Simulation summary

r2SCAN gives the Ti2AlC–cadmium selenide (0001) interface an interfacial energy of -0.72 J/m². WC gives Ca2MgNi4Sn3 intermetallic (P-4m2) a calculated energy gap of 0.00 eV. r2SCAN predicts that Mg3AuAl3Ge2 (P-62m) has an electronic density of states at the Fermi level N(EF) of 0.21 per eV per atom. r2SCAN gives Sc2TiP3 (C2/m) a stiffness coefficient c11 of 212 GPa, a stiffness coefficient c12 of 58.1 GPa, a stiffness coefficient c13 of 74.1 GPa, a stiffness coefficient c22 of 213 GPa, a stiffness coefficient c23 of 74.5 GPa and a stiffness coefficient c33 of 197 GPa.